DFT results

EuCsSiS₄ in P2₁2₁2₁ | r2SCAN+rVV10 | calculated energy gap 0.1 eV
Si₂N₂O (110) (Cmc2₁) covered by FePt (101) (P4/mmm) | r2SCAN+rVV10 | shortest film–substrate distance 1.95 Å | interfacial dipole -0.48 eV
PdRhSr₃ in P2₁/c | r²SCAN | Vzz(Rh) 2.70 ×10²¹ V/m² | quadrupole asymmetry parameter for rhodium 0.81 | Vzz(Pd) -6.44 ×10²¹ V/m² | quadrupole asymmetry parameter for palladium 0.16 | magnitude of e²qQ/h at the Pd site 103 MHz | max. NQR freq. (Pd) 30.7 MHz
P21/c MoO2(010) on R-3m B6O(0001) | r2SCAN+rVV10 with HSE06 band edges (remark: this method failed a lab check: a barrier's change between two metals on one substrate) | electron injection barrier 0.22 eV | hole injection barrier 2.59 eV
InCd₂CuSe₄ in Cm | r2SCAN+rVV10 | In 5p PDOS per atom integrated over occupied states 1.6 | Se 4p PDOS per atom integrated over occupied states 4.9 | EF-referenced center of mass of the occupied Se 4p partial DOS -3.29 eV
K2InLiTeSe in I212121 | LDA | E_form -0.9 eV per atom
Sr6Sb3O in Cmc21, (111) surface | r2SCAN+rVV10 | surface energy 0.6 J/m²
Bi₂Sc₃Se in Fddd | r²SCAN | Vzz(Se) -1.90 ×10²¹ V/m² | quadrupole asymmetry parameter for selenium 0.52
GaMg₄Ba₅ in P4/mmm | r²SCAN | E_form -0.1 eV per atom
ZnBa₂As₂ in Cmc2₁, for T = 300 K | r2SCAN+rVV10 | phonon thermal conductivity along the a axis 2.8 W m-1 K-1 | κL,b 0.87 W m-1 K-1 | lattice thermal conductivity along [001] 1.2 W m-1 K-1
EuLiSiO₄ in P2₁/c | r²SCAN | μ_0M_s 0.81 T
Rh₂RuY₃ in Cmmm | r²SCAN | atomic volume 20 Å3/atom
AlSc₂K₃Se₆ in C2/m | r2SCAN+rVV10 | me* (DOS) 2.2 m₀ | NC (300 K) 8e+19 per cm³ | energy of the next conduction band above the lowest one 0.50 eV | effective hole mass 0.77 m₀ | m*_DOS,h 1.3 m₀ | VB effective density of states at 300 K 3.7e+19 per cm³
Sc₄S₇O in Cm | PBEsol | mean electronic dielectric constant ε∞ 9.137 | zero-frequency electronic refractive index (directional average) 3.023
Y₄N₂Te₂S in C2/m | HSE06+SOC | undoped Seebeck coefficient at 900 K in the density-of-states scattering model 350 μV K⁻¹
La4Pt2Cu5 in P2/m | r²SCAN | real dielectric function ε1(633 nm) -3.8 | Im(ε) at 633 nm 13